Computed values

Formula, Symmetry, Functional, Birefringence Δn calculated with HSE06, Index of refraction calculated with HSE06
Au3LiTe2, "R-3m, no. 166", "HSE06, on the structure from r2SCAN+rVV10, of the electrons alone, at long wavelengths", 0.332, 2.810
C4O4RbTl, "C2/m, no. 12", "HSE06, on the structure from r2SCAN, of the electrons alone, at long wavelengths", 0.300, 1.721
BiTaNF5, P21/m, "HSE06, on the structure from r2SCAN, of the electrons alone, at long wavelengths", 0.527, 1.955
BeF6, "I4/mmm, no. 139", "HSE06, on the structure from r2SCAN, of the electrons alone, at long wavelengths", 0.116, 1.296
F4HgIn, "P-1, no. 2", "HSE06, on the structure from r2SCAN, of the electrons alone, at long wavelengths", 0.237, 1.606
BaC4O4, "I-4m2, no. 119", "HSE06, on the structure from r2SCAN, of the electrons alone, at long wavelengths", 0.354, 1.652
KY(SeO3)2, Pnma, "HSE06, on the structure from r2SCAN, of the electrons alone, at long wavelengths", 0.099, 1.683